When a (12-1)-oriented CeK3P2S8 surface (No. 14) (top layer K4S2, then K2Ce2S10) is calculated with r2SCAN+rVV10, the specific surface energy is 0.29 J/m2.
When Pt2Y5 (No. 15) is calculated with DFT-r2SCAN, the shear modulus is 19.4 GPa, the modulus of elasticity in tension is 52.8 GPa, the Poisson ratio is 0.36, the ρ is 7.25 g/cm^3, the B is 63.6 GPa and the universal anisotropy is 1.4.
When PdRuZr4 (No. 123) is calculated with HSE12s, the calculated bandgap is 0.00 eV.
When Hf4BCS2 (No. 10) is calculated with DFT-r2SCAN, the average Hf Bader charge is 1.83 e, the average B Bader charge is -2.23 e, the average C Bader charge is -2.26 e and the average S Bader charge is -1.42 e.